Computed values

With HSE06+SOC, we obtain for an AlxGa1−xN (x = 0.625)/InxAl1−xN (x = 0.25) heterostructure on GaN(0001) a conduction band step from Al0.625Ga0.375N to In0.25Al0.75N of -0.619 eV, a theoretical energy gap of Al0.625Ga0.375N of 4.31 eV and a theoretical energy gap of In0.25Al0.75N of 3.57 eV.